Computed values

At the optB88-vdW level, ZrPt2S2Se4 (Cm) shows a unit-cell volume (18 atoms) of 403.3 Å³.

At the DFT (r2SCAN) level, Li6Nb2O7 (P-1) shows a unit-cell volume of 147.3 Å³ and a number of formula units Z of 1.

According to r2SCAN+rVV10, Sc3PdNi2 (P4/mmm) has a unit cell volume (Z = 1) of 96.99 Å³ and a volume per atom of 16.17 Å³.

At the DFT (r2SCAN) level, Rb2AgAlCl6 (Fm-3m) shows a unit-cell volume of 1028 Å³, a number of atoms in the cell of 40 and a volume per atom of 25.70 Å³.

According to DFT (r2SCAN), ZrVRu2 (Fm-3m) has a cell volume V (16 atoms) of 246.9 Å³.

At the DFT (r2SCAN) level, YZr4Rh5 (P4/mmm) shows a unit cell volume of 182.4 Å³ and a number of atoms in the cell of 10.

At the r2SCAN+rVV10 level, platinum monocarbide (P1) shows a unit-cell volume of 976.8 Å³, a number of formula units Z of 40 and a volume per atom of 12.21 Å³.

According to MACE-MPA-0 (machine-learned potential), V4Re3 (R-3m) has a unit-cell volume (hexagonal axes, Z = 3) of 296.9 Å³ and a volume per atom of 14.14 Å³.